Calculated properties

MgZrPdCu (space group F-43m) by r2SCAN meta-GGA => conventional cell volume 268.0 Å³, number of atoms in the cell 16, volume per atom 16.75 Å³